First-principles data

r2SCAN with HSE06 band edges predicts that the Ni_Ta defect in TaSmNaKO₅ (P4/nmm) (remark: further charges may be stable) has a zero-phonon line for hole capture in charge state -2 of 2.72 eV, a relaxation energy E_rel (hole capture, initial charge -2) of 1.12 eV, a mean phonon energy E_ph for capture of a hole by the -2 charge state of 53 meV, a lower bound to the Huang-Rhys S factor for hole capture at a centre in charge state -2 of 21.2, a classical barrier height E_b for nonradiative h⁺ capture at q = -2 of 0.58 eV and a PL peak position for radiative hole capture by the -2 charge state of 1.61 eV.

r2SCAN with HSE06 band edges predicts that La on Ca's site in CaV2O6 (C2/m) has a zero-phonon line for hole capture in charge state 0 of 3.45 eV, a relaxation energy E_rel (hole capture, initial charge 0) of 0.36 eV, a PL peak position for radiative hole capture by the 0 charge state of 3.10 eV and an emission bandwidth at room temperature for hole capture by a center of charge 0 of 0.32 eV.

r2SCAN+rVV10 with HSE06 band edges gives the Vac_Se defect in Te₂Se (P6₃mc) (remark: further charges may be stable) a zero-phonon line for hole capture in charge state 0 of 0.57 eV, a relaxation energy E_rel (hole capture, initial charge 0) of 0.23 eV, a mean phonon energy E_ph for capture of a hole by the 0 charge state of 11 meV, a lower bound to the Huang-Rhys S factor for hole capture at a centre in charge state 0 of 20.9, a classical barrier height E_b for nonradiative h⁺ capture at q = 0 of 0.13 eV and a PL peak position for radiative hole capture by the 0 charge state of 0.35 eV.

r2SCAN with HSE06 band edges predicts that the Tm_Ca defect in barium calcium tungstate (I4/m) (remark: further charges may be stable) has a zero-phonon line for hole capture in charge state 0 of 3.97 eV, a relaxation energy E_rel (hole capture, initial charge 0) of 0.82 eV, a mean phonon energy E_ph for capture of a hole by the 0 charge state of 81 meV, a lower bound to the Huang-Rhys S factor for hole capture at a centre in charge state 0 of 10.2, a classical barrier height E_b for nonradiative h⁺ capture at q = 0 of 3.00 eV and a PL peak position for radiative hole capture by the 0 charge state of 3.14 eV.

r2SCAN with HSE06 band edges predicts that N on In's site in InGaN2 (I-42d) has a ZPL (e⁻ capture at q = +2) of 0.96 eV, a d_FC (electron capture, initial charge state +2) of 1.18 eV, a mean phonon energy E_ph for capture of an electron by the +2 charge state of 36 meV, a lower bound on the Huang–Rhys factor S for electron capture in charge state +2 of 32.7 and a classical NMP barrier (e⁻ capture, initial charge state +2) of 0.01 eV.

r2SCAN+rVV10 with HSE06 band edges gives the Cu_Si defect in CuLa₃SiSe₇ (P6₃) (remark: further charges may be stable) a ZPL (e⁻ capture at q = -2) of 0.88 eV, a d_FC (electron capture, initial charge state -2) of 0.26 eV, a mean phonon energy E_ph for capture of an electron by the -2 charge state of 18 meV, a lower bound on the Huang–Rhys factor S for electron capture in charge state -2 of 14.5, a classical NMP barrier (e⁻ capture, initial charge state -2) of 0.36 eV and a luminescence peak if a centre of charge -2 captures an electron radiatively of 0.61 eV.

r2SCAN with HSE06 band edges predicts that the Vac_Pb defect in Pb₃Li₁₄Rb₂O₁₄ (Immm) (site multiplicity 4, Wyckoff letter i, coordinates 0, 0, 0.23) has a ZPL (e⁻ capture at q = +1) of 2.07 eV, a d_FC (electron capture, initial charge state +1) of 0.95 eV, a mean phonon energy E_ph for capture of an electron by the +1 charge state of 63 meV, a lower bound on the Huang–Rhys factor S for electron capture in charge state +1 of 15.2, a classical NMP barrier (e⁻ capture, initial charge state +1) of 0.33 eV and a luminescence peak if a centre of charge +1 captures an electron radiatively of 1.12 eV.

r2SCAN with HSE06 band edges predicts that Ra on In's site in Ra2In2O5 (Ima2) (site 4b at 0.25 0.56 0.02) (remark: further charges may be stable) has a ZPL (e⁻ capture at q = 0) of 0.70 eV, a d_FC (electron capture, initial charge state 0) of 0.91 eV, a mean phonon energy E_ph for capture of an electron by the 0 charge state of 36 meV, a lower bound on the Huang–Rhys factor S for electron capture in charge state 0 of 24.9 and a classical NMP barrier (e⁻ capture, initial charge state 0) of 0.01 eV.

r2SCAN with HSE06 band edges gives the F_O defect in KBOF₂ (P2₁/c) (4e site (0.2, 0.14, 0.3)) a zero-phonon line for hole capture in charge state -1 of 5.52 eV.

r2SCAN with HSE06 band edges gives the Vac_O defect in KZrHP₂O₈ (P2/c) (Wyckoff site 4g, x = 0.25, y = 0.29, z = 0.21) (remark: further charges may be stable) a ZPL (e⁻ capture at q = +1) of 3.34 eV, a d_FC (electron capture, initial charge state +1) of 1.80 eV, a mean phonon energy E_ph for capture of an electron by the +1 charge state of 100 meV, a classical NMP barrier (e⁻ capture, initial charge state +1) of 0.33 eV, a luminescence peak if a centre of charge +1 captures an electron radiatively of 1.53 eV and a free-to-bound emission linewidth at room temperature (electron capture in charge state +1) of 1.02 eV.

r2SCAN+rVV10 with HSE06 band edges predicts that the Sb_Se defect in GaCsSe₃ (P2₁/c) (4e site (0.05, 0.68, 0.86)) (remark: further charges may be stable) has a ZPL (e⁻ capture at q = 0) of 1.86 eV, a d_FC (electron capture, initial charge state 0) of 1.05 eV, a mean phonon energy E_ph for capture of an electron by the 0 charge state of 11 meV, a lower bound on the Huang–Rhys factor S for electron capture in charge state 0 of 93.6, a classical NMP barrier (e⁻ capture, initial charge state 0) of 0.16 eV and a luminescence peak if a centre of charge 0 captures an electron radiatively of 0.81 eV.

r2SCAN with HSE06 band edges gives the Vac_N defect in ordered Ga₀.₅Al₀.₅N (P3m1) (1b site (1/3, 2/3, 0.87)) a zero-phonon line for hole capture in charge state 0 of 3.54 eV, a relaxation energy E_rel (hole capture, initial charge 0) of 0.76 eV, a mean phonon energy E_ph for capture of a hole by the 0 charge state of 52 meV, a lower bound to the Huang-Rhys S factor for hole capture at a centre in charge state 0 of 14.6, a classical barrier height E_b for nonradiative h⁺ capture at q = 0 of 2.52 eV and a PL peak position for radiative hole capture by the 0 charge state of 2.78 eV.

r2SCAN+rVV10 with HSE06 band edges predicts that the Vac_Te defect in copper tantalum telluride (P-43m) has a ZPL (e⁻ capture at q = +1) of 1.23 eV, a d_FC (electron capture, initial charge state +1) of 0.45 eV, a mean phonon energy E_ph for capture of an electron by the +1 charge state of 7 meV, a lower bound on the Huang–Rhys factor S for electron capture in charge state +1 of 63.5, a classical NMP barrier (e⁻ capture, initial charge state +1) of 0.34 eV and a luminescence peak if a centre of charge +1 captures an electron radiatively of 0.78 eV.

r2SCAN with HSE06 band edges gives the Vac_Se defect in ZnMg₂Se₂S (Cmc2₁) a zero-phonon line for hole capture in charge state 0 of 1.80 eV, a relaxation energy E_rel (hole capture, initial charge 0) of 1.23 eV, a mean phonon energy E_ph for capture of a hole by the 0 charge state of 21 meV, a lower bound to the Huang-Rhys S factor for hole capture at a centre in charge state 0 of 59.6 and a classical barrier height E_b for nonradiative h⁺ capture at q = 0 of 0.07 eV.

r2SCAN with HSE06 band edges gives the Cr_Ta defect in strontium gallium tantalate (I4/m) a ZPL (e⁻ capture at q = -1) of 3.04 eV, a d_FC (electron capture, initial charge state -1) of 0.95 eV, a mean phonon energy E_ph for capture of an electron by the -1 charge state of 80 meV, a lower bound on the Huang–Rhys factor S for electron capture in charge state -1 of 11.8, a classical NMP barrier (e⁻ capture, initial charge state -1) of 1.15 eV and a luminescence peak if a centre of charge -1 captures an electron radiatively of 2.09 eV.

DD-RSH-CAM predicts that the Feᵢ defect in cubic diamond (carbon) has a ZPL (e⁻ capture at q = +1) of 4.02 eV, a d_FC (electron capture, initial charge state +1) of 0.13 eV, a mean phonon energy E_ph for capture of an electron by the +1 charge state of 87 meV, a lower bound on the Huang–Rhys factor S for electron capture in charge state +1 of 1.6, a classical NMP barrier (e⁻ capture, initial charge state +1) of 27.94 eV and a luminescence peak if a centre of charge +1 captures an electron radiatively of 3.88 eV.

r2SCAN with HSE06 band edges gives the Sc_As defect in NH₄ScAs₂O₇ (P2₁/c) (4e site (0.44, 0.63, 0.69)) (remark: further charges may be stable; The perfect crystal gains by a distortion that a defect or a carrier set off in another calculation, so it is probably unstable at 0 K, and these numbers are for the undistorted form; From another starting structure this defect rearranged the whole cell, so a lower form exists, its energies are upper limits, and its levels may be wrong) a ZPL (e⁻ capture at q = -1) of 3.36 eV, a d_FC (electron capture, initial charge state -1) of 1.48 eV, a mean phonon energy E_ph for capture of an electron by the -1 charge state of 79 meV, a classical NMP barrier (e⁻ capture, initial charge state -1) of 0.60 eV, a luminescence peak if a centre of charge -1 captures an electron radiatively of 1.89 eV and a free-to-bound emission linewidth at room temperature (electron capture in charge state -1) of 0.84 eV.

r2SCAN+rVV10 with HSE06 band edges gives the As_S defect in bismuth disulfide (C2/m) (site multiplicity 4, Wyckoff letter i, coordinates 0.42, 0, 0.47) a ZPL (e⁻ capture at q = 0) of 1.33 eV, a d_FC (electron capture, initial charge state 0) of 0.40 eV, a mean phonon energy E_ph for capture of an electron by the 0 charge state of 21 meV, a lower bound on the Huang–Rhys factor S for electron capture in charge state 0 of 19.4, a classical NMP barrier (e⁻ capture, initial charge state 0) of 0.53 eV and a luminescence peak if a centre of charge 0 captures an electron radiatively of 0.92 eV.

r2SCAN with HSE06 band edges gives the N_O defect in MgBaTe₂O₇ (Ama2) (at (0.25, 0.49, 0.96) on the 4b Wyckoff position) a zero-phonon line for hole capture in charge state -1 of 2.18 eV, a relaxation energy E_rel (hole capture, initial charge -1) of 1.22 eV, a mean phonon energy E_ph for capture of a hole by the -1 charge state of 48 meV, a lower bound to the Huang-Rhys S factor for hole capture at a centre in charge state -1 of 25.7, a classical barrier height E_b for nonradiative h⁺ capture at q = -1 of 0.19 eV and a PL peak position for radiative hole capture by the -1 charge state of 0.96 eV.

r2SCAN with HSE06 band edges predicts that S on O's site in alpha-quartz GeO2 (P3121) (remark: further charges may be stable) has a ZPL (e⁻ capture at q = +1) of 3.76 eV, a d_FC (electron capture, initial charge state +1) of 0.92 eV, a mean phonon energy E_ph for capture of an electron by the +1 charge state of 60 meV, a lower bound on the Huang–Rhys factor S for electron capture in charge state +1 of 15.2, a classical NMP barrier (e⁻ capture, initial charge state +1) of 2.22 eV and a luminescence peak if a centre of charge +1 captures an electron radiatively of 2.85 eV.

r2SCAN+rVV10 with HSE06 band edges predicts that the Vac_Se defect in chalcostibite-type copper antimony diselenide (4c (0.12, 0.25, 0.32)) (remark: further charges may be stable) has a zero-phonon line for hole capture in charge state +1 of 0.90 eV, a relaxation energy E_rel (hole capture, initial charge +1) of 0.23 eV, a mean phonon energy E_ph for capture of a hole by the +1 charge state of 7 meV, a lower bound to the Huang-Rhys S factor for hole capture at a centre in charge state +1 of 34.0, a classical barrier height E_b for nonradiative h⁺ capture at q = +1 of 0.50 eV and a PL peak position for radiative hole capture by the +1 charge state of 0.67 eV.

r2SCAN+rVV10 with HSE06 band edges gives the C_As defect in Sr₄SbAsO (I4mm) a zero-phonon line for hole capture in charge state -1 of 0.94 eV, a relaxation energy E_rel (hole capture, initial charge -1) of 0.43 eV, a mean phonon energy E_ph for capture of a hole by the -1 charge state of 27 meV, a lower bound to the Huang-Rhys S factor for hole capture at a centre in charge state -1 of 15.9, a classical barrier height E_b for nonradiative h⁺ capture at q = -1 of 0.15 eV and a PL peak position for radiative hole capture by the -1 charge state of 0.51 eV.

r2SCAN with HSE06 band edges predicts that Si vacancy in ZnGa2SiAs4 (I-42m) has a ZPL (e⁻ capture at q = -1) of 1.01 eV and a d_FC (electron capture, initial charge state -1) of 1.24 eV.

r2SCAN with HSE06 band edges predicts that the Vac_Mg defect in BeMgSi₂P₄ (I-4) (remark: further charges may be stable) has a ZPL (e⁻ capture at q = +2) of 1.07 eV, a d_FC (electron capture, initial charge state +2) of 0.40 eV, a mean phonon energy E_ph for capture of an electron by the +2 charge state of 29 meV, a classical NMP barrier (e⁻ capture, initial charge state +2) of 0.28 eV, a luminescence peak if a centre of charge +2 captures an electron radiatively of 0.67 eV and a free-to-bound emission linewidth at room temperature (electron capture in charge state +2) of 0.35 eV.